PBE run on TaNi₈ (I4/mmm) finished: cell volume V (Z = 2) = 207.5 Å³
r2SCAN run on Mg₂TiIr₃ (Cmmm) finished: unit cell volume (Z = 4) = 351.8 Å³
PBEsol run on Pb₂BiF₇ (Cm) finished: cell volume = 309.6 Å³, number of atoms in the cell = 20, volume per atom = 15.48 Å³
r2SCAN run on MgZn₃Ti₂O₈ (Cc) finished: unit-cell volume = 599.2 Å³, number of atoms in the cell = 56
PBEsol run on AgGeP (R3m) finished: conventional cell volume (hexagonal axes) = 166.6 Å³, number of formula units Z = 3
optB86b-vdW run on MoI2F6 (Fmm2) finished: unit cell volume = 751.3 Å³, number of formula units Z = 4
PET-OMAD-S (machine-learned potential) run on CsCdP (P6̄m2) finished: cell volume V = 95.19 Å³, number of atoms in the cell = 3, volume per atom = 31.73 Å³
PET-OMAD-S (machine-learned potential) run on AgTeSe₂ (I4/mmm) finished: volume of the unit cell = 181.8 Å³, number of atoms in the cell = 8, volume per atom = 22.72 Å³
PET-OMat-S (machine-learned potential) run on Zn2SeTe (Pmmm) finished: unit cell volume (4 atoms) = 87.49 Å³
CHGNet 0.3.0 (machine-learned potential) run on SnSi3 (R-3m) finished: unit cell volume (hexagonal axes) = 573.5 Å³, number of formula units Z = 6
PBE run on ZnNiMn₃O₈ (P1) finished: volume of the unit cell (13 atoms) = 131.0 Å³, volume per atom = 10.08 Å³
r2SCAN run on Eu₃(BO₃)₂ (C2/c) finished: unit cell volume = 592.2 Å³, number of formula units Z = 4
MACE-MPA-0 (a learned potential that was trained on PBE), at its own relaxed structure and not DFT's run on CsCl-type YAg finished: unit cell volume (Z = 1) = 48.72 Å³
r2SCAN run on In₂BiSb (P4̄m2) finished: unit-cell volume (4 atoms) = 147.5 Å³
PET-OMAD-S+D3(BJ) (machine-learned potential) run on K₂HgSiS₂Se₂ (C2) finished: cell volume = 382.2 Å³, number of formula units Z = 2
SevenNet-l3i5 (machine-learned potential) run on Sr₄In₆O₁₂S (I4̄3m) finished: cell volume V (46 atoms) = 1066 Å³
r2SCAN run on Mg₄ZrAg₅ (P4/mmm) finished: unit cell volume (Z = 1) = 183.8 Å³, volume per atom = 18.38 Å³
r2SCAN run on Zn₄STe₃ (R3m) finished: unit cell volume (hexagonal axes) = 630.2 Å³, number of formula units Z = 3
PET-MAD-S 1.6 (machine-learned potential) run on SnCd₂SSe₂ (P3m1) finished: volume of the conventional unit cell (Z = 1) = 140.4 Å³, volume per atom = 23.41 Å³
PBEsol run on MoRhNi₂ (P3m1) finished: unit cell volume (Z = 1) = 50.47 Å³, volume per atom = 12.62 Å³
EAM (force field) run on WCu₅ (P6₃22) finished: volume of the unit cell = 150.1 Å³, number of formula units Z = 2
r2SCAN run on Ag₂AuSb₄ (C2/m) finished: unit cell volume = 350.3 Å³, number of formula units Z = 2
PBEsol run on TiWRu₂Si₄ (P2/m) finished: cell volume V (Z = 1) = 110.5 Å³
MACE-MPA-0 (machine-learned potential) run on Cs3Rb3Cl2Br4 (C2) finished: volume of the unit cell = 1061 Å³, number of formula units Z = 2